formula  symmetry  functional  result
Ba₂MgAu  P4/mmm, tetragonal  PBEsol  cell volume V 137.4 Å³; number of atoms in the cell 4
wurtzite tin carbide  -  PET-OMAD-S (machine-learned potential)  cell volume (Z = 2) 63.78 Å³; volume per atom 15.94 Å³
Mn₃AuN  P4̄m2, tetragonal  PBEsol  unit-cell volume (Z = 1) 58.13 Å³
ScInTe₂  R3̄m, rhombohedral  r2SCAN+rVV10  unit cell volume (hexagonal axes) 361.3 Å³; number of formula units Z 3
Li₄Ba₂Fe₂Al₂As₅P  Pmm2, orthorhombic  r2SCAN  volume of the conventional unit cell 322.2 Å³; number of formula units Z 1
Ba₃Pt₇B₂  R3̄m, rhombohedral  r2SCAN  cell volume (hexagonal axes, 36 atoms) 667.1 Å³
YScZr  P3m1  PBEsol  unit cell volume (Z = 1) 75.30 Å³
MgCu  P4/mmm, tetragonal  PBEsol  unit cell volume (2 atoms) 30.07 Å³
Cs₃KPt₂H₄  P4̄m2, tetragonal  r2SCAN  unit cell volume 290.3 Å³; number of atoms in the cell 10; volume per atom 29.03 Å³
AgGeNO  Pmmn, orthorhombic  r2SCAN  unit cell volume (8 atoms) 93.58 Å³
TiMoSi  P3m1  PET-OMat-S (machine-learned potential)  volume of the unit cell 48.37 Å³; number of formula units Z 1; volume per atom 16.12 Å³
Sn₅SiC₆  P31m, trigonal  PBEsol  unit cell volume 177.4 Å³; number of atoms in the cell 12; volume per atom 14.79 Å³